DFT results

[MACE-MPA-0 (machine-learned potential)] Pt2Ni3Ge4 (P3m1): unit-cell volume (Z = 1) = 136.5 Å³
[r²SCAN+rVV10] ZnSn2Sb2 (C2): unit cell volume = 1908 Å³, number of atoms in the cell = 60
[GGA-PBE] La2ZnTiO6 (P2_1/c): cell volume V (Z = 2) = 253.6 Å³
[GGA-PBEsol] BaSrHfZrO6 (F-43m): unit cell volume = 569.6 Å³, number of formula units Z = 4
[rVV10] Fe2RuB3 (R32): unit-cell volume (hexagonal axes) = 162.8 Å³, number of formula units Z = 3
[DFT-LDA] Zr3In (P6_3/mmc): unit cell volume = 168.4 Å³, number of formula units Z = 2, volume per atom = 21.05 Å³
[r²SCAN] Gd2CdPb2 (P4/mbm): unit cell volume (10 atoms) = 282.3 Å³, volume per atom = 28.23 Å³
[r²SCAN+D4] Cd2OSe (I-42d): conventional cell volume (16 atoms) = 341.4 Å³, volume per atom = 21.34 Å³
[SG4] ZrTaV2Ge2 (P4mm): volume of the unit cell = 93.96 Å³, number of atoms in the cell = 6
[r²SCAN] La2WO6 (C2/c): volume of the conventional unit cell = 1058 Å³, number of atoms in the cell = 72
[GGA-PBEsol] PtFe6Ni7 (P4/mmm): volume of the conventional unit cell (14 atoms) = 156.2 Å³
[GGA-PBE] monoclinic Ga2O3: unit cell volume (Z = 4) = 219.3 Å³